Simulation summary

Te on the I site in PtI₃ (space group C2/c, no. 15) (8f site at (0.14, 0.1, 0.12)) was studied in r²SCAN+rVV10 with HSE06 band edges, where its unpaired-spin count for q = +1 equals 0.00, its unpaired-spin count for q = 0 equals 1 and its unpaired-spin count for q = -1 equals 0.00.

Mg on Si's site in orthorhombic MgSiN2 (space group Pna21) was studied in r²SCAN with HSE06 band edges, where its unpaired-spin count for q = -1 equals 1 and its unpaired-spin count for q = -2 equals 0.00.